DFT results

r2SCAN+rVV10 predicts that FO₂V (space group Pbcm, orthorhombic) has a Vzz(V) of -3.57 ×10²¹ V/m², a V-site field-gradient asymmetry parameter of 0.99, a V NQCC (absolute value) of 4.49 MHz, a highest pure quadrupole resonance frequency of vanadium of 0.860 MHz, a Vzz(F) of 7.85 ×10²¹ V/m² and a F-site field-gradient asymmetry parameter of 0.49. DFT-r2SCAN predicts that BBi₃S₆ (space group Cmc2₁, orthorhombic) has a Vzz(B) of -0.35 ×10²¹ V/m², a B-site field-gradient asymmetry parameter of 0.39, a B NQCC (absolute value) of 0.344 MHz and a highest pure quadrupole resonance frequency of boron of 0.176 MHz. DFT-r2SCAN gives intermetallic Sr₂IrAl₂ (space group R3̄m, rhombohedral) a Vzz(Al) of 4.36 ×10²¹ V/m², an Al-site field-gradient asymmetry parameter of 0.00, an Al NQCC (absolute value) of 15.4 MHz and a highest pure quadrupole resonance frequency of aluminum of 4.63 MHz. r2SCAN+rVV10 predicts that C₁₃H₁₄N₂O₃S (space group P1̄, triclinic) has a Vzz(S) of 21.0 ×10²¹ V/m², a S-site field-gradient asymmetry parameter of 0.58, a S NQCC (absolute value) of 35.3 MHz and a highest pure quadrupole resonance frequency of sulfur of 18.6 MHz. r2SCAN+rVV10 gives cesium scandium sulfide (Cs₃ScS₃) (space group C2/m, monoclinic) a Vzz(Sc) of 3.55 ×10²¹ V/m², a Sc-site field-gradient asymmetry parameter of 0.24, a Sc NQCC (absolute value) of 18.9 MHz and a highest pure quadrupole resonance frequency of scandium of 4.02 MHz. DFT-r2SCAN gives calcium yttrium copper sulfide (CaYCuS₃) (space group Pnma, orthorhombic) a Vzz(Cu) of 0.57 ×10²¹ V/m², a Cu-site field-gradient asymmetry parameter of 0.14, a Cu NQCC (absolute value) of 3.02 MHz and a highest pure quadrupole resonance frequency of copper of 1.52 MHz. DFT-r2SCAN gives ordered Ni₃Ga₀.₅Al₀.₅ (space group P4/mmm, tetragonal) a Vzz(Ga) of 0.29 ×10²¹ V/m², a Ga-site field-gradient asymmetry parameter of 0.00, a Ga NQCC (absolute value) of 1.19 MHz, a highest pure quadrupole resonance frequency of gallium of 0.597 MHz, a Vzz(Al) of -0.08 ×10²¹ V/m² and an Al-site field-gradient asymmetry parameter of 0.00. DFT-r2SCAN gives yttrium copper aluminum germanide (YCu₂AlGe) (space group I4mm, tetragonal) a Vzz(Al) of 0.52 ×10²¹ V/m², an Al-site field-gradient asymmetry parameter of 0.00, an Al NQCC (absolute value) of 1.84 MHz, a highest pure quadrupole resonance frequency of aluminum of 0.551 MHz, a Vzz(Ge) of 3.83 ×10²¹ V/m² and a Ge-site field-gradient asymmetry parameter of 0.00. DFT-r2SCAN gives bismuth titanium sulfide (BiTi₄S₈) (space group C2, monoclinic) a Vzz(Bi) of -9.34 ×10²¹ V/m², a Bi-site field-gradient asymmetry parameter of 0.60, a Bi NQCC (absolute value) of 95.3 MHz and a highest pure quadrupole resonance frequency of bismuth of 15.4 MHz. DFT-r2SCAN predicts that nickel boride (Ni₃B) (space group I4̄, tetragonal) has a Vzz(B) of 0.48 ×10²¹ V/m², a B-site field-gradient asymmetry parameter of 0.27, a B NQCC (absolute value) of 0.466 MHz and a highest pure quadrupole resonance frequency of boron of 0.236 MHz. DFT-r2SCAN gives intermetallic Ca₂NiZn₂ (space group Ibam, orthorhombic) a Vzz(Ca) of 1.75 ×10²¹ V/m², a Ca-site field-gradient asymmetry parameter of 0.81, a Ca NQCC (absolute value) of 1.73 MHz, a highest pure quadrupole resonance frequency of calcium of 0.345 MHz, a Vzz(Ni) of -3.37 ×10²¹ V/m² and a Ni-site field-gradient asymmetry parameter of 0.06. DFT-r2SCAN predicts that intermetallic Sr₂IrAu₃Ga₄ (space group P4̄m2, tetragonal) has a Vzz(Sr) of 1.03 ×10²¹ V/m², a Sr-site field-gradient asymmetry parameter of 0.96, a Sr NQCC (absolute value) of 7.60 MHz and a highest pure quadrupole resonance frequency of strontium of 1.17 MHz. DFT-r2SCAN predicts that calcium plutonium selenide (CaPu₂Se₄) (space group I4̄2d, tetragonal) has a Vzz(Ca) of 1.68 ×10²¹ V/m², a Ca-site field-gradient asymmetry parameter of 0.00, a Ca NQCC (absolute value) of 1.66 MHz, a highest pure quadrupole resonance frequency of calcium of 0.356 MHz, a Vzz(Se) of -2.47 ×10²¹ V/m² and a Se-site field-gradient asymmetry parameter of 0.84. r2SCAN+rVV10 gives sodium lead hafnium chloride (Na₂PbHfCl₈) (space group P2/m, monoclinic) a Vzz(Hf) of -4.29 ×10²¹ V/m², a Hf-site field-gradient asymmetry parameter of 0.30, a Hf NQCC (absolute value) of 349 MHz and a highest pure quadrupole resonance frequency of hafnium of 74.2 MHz. r2SCAN+U predicts that thallium bismuth manganese fluoride (TlBiMnF₆) (space group P3̄1c, trigonal) has a Vzz(Mn) of 1.45 ×10²¹ V/m², a Mn-site field-gradient asymmetry parameter of 0.00, a Mn NQCC (absolute value) of 11.6 MHz, a highest pure quadrupole resonance frequency of manganese of 3.47 MHz, a Vzz(F) of 4.28 ×10²¹ V/m² and a F-site field-gradient asymmetry parameter of 0.98. r2SCAN+rVV10 predicts that C₂₂H₈I₂O₂ (space group P2₁/c, monoclinic) has a Vzz(O) of -17.2 ×10²¹ V/m², an O-site field-gradient asymmetry parameter of 0.12, an O NQCC (absolute value) of 10.7 MHz, a highest pure quadrupole resonance frequency of oxygen of 3.19 MHz, a Vzz(I) of 112 ×10²¹ V/m² and an I-site field-gradient asymmetry parameter of 0.13. DFT-r2SCAN gives intermetallic MgAg₆ (space group R3̄m, rhombohedral) a Vzz(Mg) of 0.02 ×10²¹ V/m². DFT-r2SCAN gives intermetallic Sc₅Mg₄Hf (space group P4/mmm, tetragonal) a Vzz(Hf) of 9.49 ×10²¹ V/m², a Hf-site field-gradient asymmetry parameter of 0.00, a Hf NQCC (absolute value) of 773 MHz and a highest pure quadrupole resonance frequency of hafnium of 166 MHz. DFT-r2SCAN gives chromium ruthenium nitride (Cr₃RuN) (space group Pm3̄m, cubic) a Vzz(Cr) of -4.42 ×10²¹ V/m², a Cr-site field-gradient asymmetry parameter of 0.20, a Cr NQCC (absolute value) of 16.0 MHz, a highest pure quadrupole resonance frequency of chromium of 8.07 MHz, a Vzz(Ru) of -0.78 ×10²¹ V/m² and a Ru-site field-gradient asymmetry parameter of 0.00. DFT-r2SCAN gives intermetallic Ca₂Pd₆Zn₉ (space group P6/mmm, hexagonal) a Vzz(Ca) of 5.35 ×10²¹ V/m², a Ca-site field-gradient asymmetry parameter of 0.00, a Ca NQCC (absolute value) of 5.28 MHz and a highest pure quadrupole resonance frequency of calcium of 1.13 MHz. DFT-r2SCAN predicts that calcium gold aluminum germanide (Ca₂Au₃Al₄Ge₂) (space group Cmmm, orthorhombic) has a Vzz(Ca) of 1.08 ×10²¹ V/m², a Ca-site field-gradient asymmetry parameter of 0.59, a Ca NQCC (absolute value) of 1.07 MHz, a highest pure quadrupole resonance frequency of calcium of 0.221 MHz and a Vzz(Ge) of 7.12 ×10²¹ V/m². DFT-r2SCAN gives Ti6NbCo5 (space group Immm) a Vzz(Nb) of 1.89 ×10²¹ V/m², a Nb-site field-gradient asymmetry parameter of 0.44, a Nb NQCC (absolute value) of 14.7 MHz and a highest pure quadrupole resonance frequency of niobium of 2.40 MHz. DFT-r2SCAN predicts that lithium iridium copper hydride (Li₂IrCuH₆) (space group P3̄m1, trigonal) has a Vzz(Li) of 0.159 ×10²¹ V/m², a Li-site field-gradient asymmetry parameter of 0.00, a Li NQCC (absolute value) of 0.154 MHz, a highest pure quadrupole resonance frequency of lithium of 0.077 MHz, a Vzz(Cu) of -10.5 ×10²¹ V/m² and a Cu-site field-gradient asymmetry parameter of 0.00. DFT-r2SCAN gives intermetallic TaMoRh₆ (space group P4/mmm, tetragonal) a Vzz(Ta) of -1.24 ×10²¹ V/m², a Ta-site field-gradient asymmetry parameter of 0.00, a Ta NQCC (absolute value) of 95.3 MHz, a highest pure quadrupole resonance frequency of tantalum of 20.4 MHz, a Vzz(Mo) of 0.73 ×10²¹ V/m² and a Mo-site field-gradient asymmetry parameter of 0.00. DFT-r2SCAN gives intermetallic LaCu₇Zn₅ (space group Imm2, orthorhombic) a Vzz(La) of 6.68 ×10²¹ V/m², a La-site field-gradient asymmetry parameter of 0.19, a La NQCC (absolute value) of 33.3 MHz and a highest pure quadrupole resonance frequency of lanthanum of 7.10 MHz. r2SCAN+U+rVV10 gives C8H18N2O12Se2V2 (space group P-1) a Vzz(N) of -3.31 ×10²¹ V/m², a N-site field-gradient asymmetry parameter of 0.17, a N NQCC (absolute value) of 1.63 MHz, a highest pure quadrupole resonance frequency of nitrogen of 1.29 MHz, a Vzz(V) of 3.38 ×10²¹ V/m² and a V-site field-gradient asymmetry parameter of 0.24. DFT-r2SCAN gives intermetallic Ti₄TaRh₅ (space group P4/mmm, tetragonal) a Vzz(Ta) of -3.72 ×10²¹ V/m², a Ta-site field-gradient asymmetry parameter of 0.00, a Ta NQCC (absolute value) of 285 MHz and a highest pure quadrupole resonance frequency of tantalum of 61.0 MHz. DFT-r2SCAN predicts that TaVNiIr (space group Pmmm) has a Vzz(V) of -1.92 ×10²¹ V/m². DFT-r2SCAN gives thallium calcium gallium oxide (TlCaGaO₄) (space group Cmcm, orthorhombic) a Vzz(Tl) of 32.8 ×10²¹ V/m², a Tl-site field-gradient asymmetry parameter of 0.77, a Vzz(Ca) of -0.81 ×10²¹ V/m², a Ca-site field-gradient asymmetry parameter of 0.29, a Ca NQCC (absolute value) of 0.795 MHz and a highest pure quadrupole resonance frequency of calcium of 0.169 MHz. DFT-r2SCAN gives intermetallic RhCuGa₂ (space group Cmme, orthorhombic) a Vzz(Rh) of -1.23 ×10²¹ V/m², a Rh-site field-gradient asymmetry parameter of 0.55, a Vzz(Cu) of 2.42 ×10²¹ V/m², a Cu-site field-gradient asymmetry parameter of 0.94, a Cu NQCC (absolute value) of 12.9 MHz and a highest pure quadrupole resonance frequency of copper of 7.31 MHz. DFT-r2SCAN predicts that scandium indium aluminum nitride (Sc₄InAlN₂) (space group P6̄m2, hexagonal) has a Vzz(In) of -28.7 ×10²¹ V/m², an In-site field-gradient asymmetry parameter of 0.00, an In NQCC (absolute value) of 535 MHz, a highest pure quadrupole resonance frequency of indium of 89.2 MHz, a Vzz(Al) of -5.43 ×10²¹ V/m² and an Al-site field-gradient asymmetry parameter of 0.00. DFT-r2SCAN predicts that hafnium tantalum nitride (Hf₃TaN₂) (space group Cmcm, orthorhombic) has a Vzz(Ta) of 21.1 ×10²¹ V/m², a Ta-site field-gradient asymmetry parameter of 0.55, a Ta NQCC (absolute value) of 1619 MHz and a highest pure quadrupole resonance frequency of tantalum of 336 MHz.